Computed values

When AlTa (#123) is calculated with DFT-r2SCAN, the magnetic moment is 0.00 μB per formula unit.

When SrLaMnNbO6 (Pc) is calculated with DFT-r2SCAN, the magnetic moment is 0.00 μB per formula unit.

We ran WC on D019 Fe3Sn (P63/mmc) and found that its magnetic moment is 6.94 μB per formula unit.

When CuNi3 (Pm-3m) is calculated with DFT-PBE (remark: doubtful), the magnetic moment is 1.32 μB per formula unit.